[BLYP] CoNi4 in C2/m, monoclinic (remark: another spin order may be lower): total magnetic moment per formula unit = 4.21 μB